Computed values

orthorhombic AsGaInN [Pmn2_1]
functional: HSE06
unit cell volume (8 atoms): 149.7 Å³

monoclinic CuNiTe4 [P2/m]
functional: r2SCAN
unit cell volume (Z = 1): 143.8 Å³

orthorhombic HfLaNO2 [Imma]
functional: r2SCAN
unit cell volume (Z = 4): 277.9 Å³
volume per atom: 13.89 Å³

rhombohedral Al3GaIn4O12 [R3]
functional: SevenNet-l3i5 (machine-learned potential)
unit cell volume (hexagonal axes): 647.8 Å³
number of atoms in the cell: 60
volume per atom: 10.80 Å³

tetragonal InOSe2Y [P4/nmm]
functional: optB88-vdW
unit cell volume (Z = 2): 217.5 Å³

rhombohedral InSe8Sn6 [R-3]
functional: r²SCAN+rVV10
unit cell volume (hexagonal axes, 45 atoms): 1304 Å³
volume per atom: 28.97 Å³

cubic CuFe2Ge [F-43m]
functional: r2SCAN
unit cell volume: 196.5 Å³
number of atoms in the cell: 16
volume per atom: 12.28 Å³

monoclinic NbNpO4 [C2/c]
functional: r2SCAN
unit cell volume: 319.4 Å³
number of atoms in the cell: 24
volume per atom: 13.31 Å³